Calculated properties

DFT (LDA) gives hexagonal diamond Si a cell volume V of 78.94 Å³ and a number of atoms in the cell of 4.
rVV10 predicts that C8H12P4 [P-1] has a cell volume V of 291.2 Å³, a number of atoms in the cell of 24 and a volume per atom of 12.13 Å³.
r2SCAN+rVV10 gives HfDy3Rb3Se8 [R-3m] a cell volume V (hexagonal axes) of 1393 Å³, a number of atoms in the cell of 45 and a volume per atom of 30.95 Å³.
DFT (PBEsol) predicts that V2Ta2CN3 [Pmm2] has a cell volume V (Z = 1) of 77.98 Å³ and a volume per atom of 9.748 Å³.
DFT (r2SCAN) gives Y2SiWO8 [I-4] a cell volume V of 279.6 Å³, a number of atoms in the cell of 24 and a volume per atom of 11.65 Å³.
DFT (PBEsol) gives BaTi2TlO6 [Cm] a cell volume V (Z = 2) of 306.6 Å³.
DFT (PBEsol) predicts that Ga3AlP4 [P3m1] has a cell volume V of 161.6 Å³ and a number of formula units Z of 1.
DFT (r2SCAN) gives Ti6PdGe [Pm-3] a cell volume V of 127.8 Å³, a number of formula units Z of 1 and a volume per atom of 15.98 Å³.
DFT (r2SCAN) gives L12 Ni3Ge [Pm-3m] a cell volume V of 44.08 Å³, a number of atoms in the cell of 4 and a volume per atom of 11.02 Å³.
DFT (PBEsol) predicts that CuAl2 [P21/m] has a cell volume V of 85.23 Å³ and a number of atoms in the cell of 6.
rev-vdW-DF2 gives PtSSe [R-3m] a cell volume V (hexagonal axes, Z = 6) of 367.4 Å³ and a volume per atom of 20.41 Å³.
DFT (r2SCAN) gives rutile GeO2 [P42/mnm] a cell volume V (6 atoms) of 56.10 Å³.
DFT (PBEsol) gives TiZrRuN3 [P3m1] a cell volume V of 60.76 Å³ and a number of atoms in the cell of 6.
vdW-DF-C09 gives layered α-AlLiO2 a cell volume V (hexagonal axes, 12 atoms) of 98.72 Å³.
DFT (PBEsol) gives Hg3CdMgTe5 [Imm2] a cell volume V of 685.6 Å³ and a number of formula units Z of 2.
DFT (r2SCAN) gives CdZnSe2 [Pmn21] a cell volume V of 205.2 Å³ and a number of formula units Z of 2.
r2SCAN+rVV10 predicts that TlICl [P4/nmm] has a cell volume V (12 atoms) of 413.3 Å³.
DFT (PBE) predicts that Se [Pm-3m] has a cell volume V of 22.70 Å³ and a number of atoms in the cell of 1.
OFR2 gives FrAgCuPo2 [I-4m2] a cell volume V of 322.3 Å³ and a number of atoms in the cell of 10.
PET-MAD-S 1.6 (machine-learned potential) gives Al2InSc3N6 [P4mm] a cell volume V of 127.6 Å³, a number of atoms in the cell of 12 and a volume per atom of 10.63 Å³.
r2SCAN+rVV10 gives Na2ZnGeO4 [Pc] a cell volume V of 209.0 Å³, a number of formula units Z of 2 and a volume per atom of 13.06 Å³.
PET-OMAD-S+D3(BJ) (machine-learned potential) predicts that InGa2As3 [P3m1] has a cell volume V (Z = 1) of 142.7 Å³.
DFT (r2SCAN) predicts that Mn3Si2Te6 [P-31c] has a cell volume V (22 atoms) of 617.3 Å³.
DFT (r2SCAN) predicts that Cu4PdLa [Cmmm] has a cell volume V of 191.3 Å³ and a number of formula units Z of 2.